At the ensemble Monte Carlo (on r2SCAN's valleys corrected by HSE06) level, rhombohedral ordered In1.5Ga0.5O3 (R-3, no. 148) shows a peak electron drift velocity of 2.81 10⁷ cm/s, a field strength at which the electron drift velocity rises to 90% of its maximum of 220 kV/cm, a μ_e along the field (Monte Carlo) of 490 cm²/(V s), an average carrier energy for electrons under a 300 kV/cm applied field of 0.959 eV, an electron ⟨v⟩ over the first 50 nm travelled at F = 300 kV/cm of 2.76 10⁷ cm/s and an electron drift velocity v_d at E = 300 kV/cm of 2.80 10⁷ cm/s.
According to DFT-PBEsol, CsHf2Zr4As3Te6 (C2/m) has a shear modulus G of 15 GPa and a modulus of elasticity of 37 GPa.
At the TM level, a sheet of TaSe2 (Cmce) (1 layer) (remark: doubtful: it includes the strain energy of another functional's geometry) shows an E_f of -0.80 eV atom⁻¹.
At the DFT-r2SCAN level, rhombohedral YZrN2 (R-3m, no. 166) shows a one-dimensional rms displacement of Y atoms at 0 K of 0.032 Å, a one-dimensional rms displacement of Zr atoms at 0 K of 0.032 Å and a one-dimensional rms displacement of N atoms at 0 K of 0.053 Å.
At the derived from HSE06, and from the study of self-trapping (r2SCAN, with the carrier's self-interaction removed), with any spin-orbit correction level, NaBaLaWO6 (Pnnn) shows a calculated self-trapped electron level above the VBM (any SOC correction included in the gap) of 2.98 eV.
At the DFT-r2SCAN level, Hf2MnAg (P4/mmm) shows a R at λ = 450 nm of 49 %, a R at λ = 550 nm of 50 %, a R at λ = 633 nm of 47 % and a R at λ = 650 nm of 48 %.
At the DFT-r2SCAN level, tetragonal Y3ZrIn4 (P4/mmm, no. 123) shows a DOS at the Fermi level of 0.45 per eV per atom.
According to r2SCAN with HSE06 band edges, V on Sc's site in CuScS2 (P3m1) (in the growth that favours it most) has a ΔH_f (E_F = E_VBM + E_g/2) of 0.65 eV.
At the DFT-r2SCAN level, BaGeV2O8 (P-3) shows a nearest-neighbour V–O distance of 1.65 Å, a nearest-neighbour Ge–O distance of 1.87 Å and a nearest-neighbour Ba–O distance of 2.90 Å.
At the r2SCAN+rVV10 with HSE06 band edges level, F on Se's site in příbramite (CuSbSe2) (Pnma) (site 4c at 0.38 0.25 0.6, in the growth that favours it most) shows a defect formation energy at the valence band maximum (q = +1) of 0.65 eV, a defect formation energy at the valence band maximum (q = 0) of 1.78 eV and a defect formation energy at the valence band maximum (q = -1) of 2.20 eV.
At the PBEsol + SOC level, trigonal Hf2NbC3 (P-3m1, no. 164) shows an intraband plasma frequency Ω_p of 4.7 eV, a root-mean-square Fermi velocity of 0.61 ×10⁶ m/s, an ω_log of 34 meV, a coupling-weighted RMS phonon energy of 48 meV, a λ⟨ω²⟩ of 1100 meV² and an energy below which phonons contribute 50% of the EPC constant λ of 27 meV.
According to r2SCAN+rVV10, ThNiSn(110)/gallium arsenide (110) has a separation work of 1.61 J m-2, a shortest film–substrate distance of 2.40 Å and an interfacial dipole of -1.15 eV.